First-principles data

Calculations on a-Ge39P5Te56 with r2SCAN+rVV10 (remark: a learned potential made the glass) yield a density of 5.39 g/cm³.